DFT results

Task: estimate the DFT-r2SCAN result for the compound NiSb3.
Answer: volume change on forming from the elements -7.99 %, heat of formation -50.4 kJ/mol and energy above competing phases 6.0 kJ/mol

Q: What does DFT-r2SCAN give for CuBi with Ga on 2 of 12 Bi sites (remark: it fails the test of stability)?
A: The volume change on forming from the elements is -4.94 %, the heat of formation is 0.1001 eV/atom and the energy above competing phases is 0.13 eV/atom.